First-principles data

the study of a defect (r2SCAN, against HSE06's band edges) predicts that an interstitial H atom in Be<sub>4</sub>Si<sub>4</sub>SbAs<sub>7</sub> (P1) has a defect formation energy at mid-gap under the most favorable growth conditions of 1.74 eV. the study of a defect (r2SCAN+rVV10, against HSE06's band edges) predicts that an interstitial H atom in HgMo<sub>2</sub>Te<sub>4</sub> (P-3m1) has a defect formation energy at mid-gap under the most favorable growth conditions of 1.16 eV. the study of a defect (r2SCAN, against HSE06's band edges) gives interstitial Na in 14H-SiC (P3m1) a defect formation energy at mid-gap under the most favorable growth conditions of 5.17 eV. the study of a defect (r2SCAN, against HSE06's band edges) predicts that an interstitial Cl atom in In<sub>4</sub>Sn<sub>3</sub>O<sub>12</sub> (P-1) has a defect formation energy at mid-gap under the most favorable growth conditions of 4.66 eV and an interstitial formation energy at mid-gap (elemental reference) of 3.46 eV. the study of a defect (r2SCAN, against HSE06's band edges) gives substitutional Be on the Al site in YAlS<sub>3</sub> (Pnma) a defect formation energy at mid-gap under the most favorable growth conditions of 0.71 eV. the study of a defect (r2SCAN+rVV10, against HSE06's band edges) predicts that interstitial P in Cu2HgSiTe3S (Cm) has a defect formation energy at mid-gap under the most favorable growth conditions of 1.87 eV and an interstitial formation energy at mid-gap (elemental reference) of 1.51 eV. the study of a defect (r2SCAN, against HSE06's band edges, with one trapped carrier's self-interaction removed) gives substitutional Lu on the Hf site in monoclinic HfO<sub>2</sub> a defect formation energy at mid-gap under the most favorable growth conditions of -0.17 eV. the study of a defect (r2SCAN, against HSE06's band edges) gives Ru on Ni's site in Mg2Ni3O8 (C2/m) a defect formation energy at mid-gap under the most favorable growth conditions of 0.32 eV. the study of a defect (r2SCAN+rVV10, against HSE06's band edges, with one trapped carrier's self-interaction removed) gives substitutional Sb on the Te site in LiMg<sub>2</sub>InTe<sub>4</sub> (Pmn2<sub>1</sub>) a defect formation energy at mid-gap under the most favorable growth conditions of 1.32 eV. the study of a defect (r2SCAN, against HSE06's band edges) predicts that an interstitial H atom in 2H-AlN has a defect formation energy at mid-gap under the most favorable growth conditions of 2.62 eV. the study of a defect (r2SCAN, against HSE06's band edges) gives an interstitial Pd atom in In<sub>4</sub>SnSe<sub>4</sub> (Pa-3) a defect formation energy at mid-gap under the most favorable growth conditions of 1.50 eV and an interstitial formation energy at mid-gap (elemental reference) of 0.57 eV. the study of a defect (r2SCAN+rVV10, against HSE06's band edges) gives an interstitial H atom in Hg<sub>2</sub>ZnTe<sub>3</sub> (Cc) a defect formation energy at mid-gap under the most favorable growth conditions of 1.43 eV. the study of a defect (r2SCAN+rVV10, against HSE06's band edges, with one trapped carrier's self-interaction removed) gives Ag on Mg's site in MgCd3Te4 (P-43m) a defect formation energy at mid-gap under the most favorable growth conditions of 0.30 eV. the study of a defect (r2SCAN, against HSE06's band edges) gives substitutional Be on the Si site in alpha-Si<sub>3</sub>N<sub>4</sub> (P31c) a defect formation energy at mid-gap under the most favorable growth conditions of 1.10 eV. the study of a defect (r2SCAN, against HSE06's band edges) gives a vacancy on the Ca sublattice in CaTiGeO<sub>5</sub> (C2/c) a defect formation energy at mid-gap under the most favorable growth conditions of 1.69 eV. the study of a defect (r2SCAN, against HSE06's band edges) gives an interstitial Te atom in ZnIn<sub>2</sub>SnSb<sub>4</sub> (I-42m) a defect formation energy at mid-gap under the most favorable growth conditions of 2.39 eV and an interstitial formation energy at mid-gap (elemental reference) of 1.66 eV. the study of a defect (r2SCAN+rVV10, against HSE06's band edges) predicts that substitutional Sb on the Te site in ordered Mg<sub>0.75</sub>Zn<sub>0.25</sub>Te (I-42m) has a defect formation energy at mid-gap under the most favorable growth conditions of 0.94 eV. the study of a defect (r2SCAN, against HSE06's band edges) predicts that substitutional Ga on the Ge site in Ag<sub>2</sub>CdGeS<sub>4</sub> (Pna2<sub>1</sub>) has a defect formation energy at mid-gap under the most favorable growth conditions of 0.36 eV. the study of a defect (r2SCAN, against HSE06's band edges, with one trapped carrier's self-interaction removed) predicts that substitutional Li on the Be site in CuMg<sub>7</sub>Zn<sub>8</sub>Be<sub>15</sub>AlTe<sub>32</sub> (P-42m) has a defect formation energy at mid-gap under the most favorable growth conditions of -0.13 eV. the study of a defect (r2SCAN, against HSE06's band edges) predicts that an interstitial H atom in LiIn<sub>3</sub>As<sub>2</sub>S<sub>2</sub> (P-4m2) has a defect formation energy at mid-gap under the most favorable growth conditions of 1.07 eV.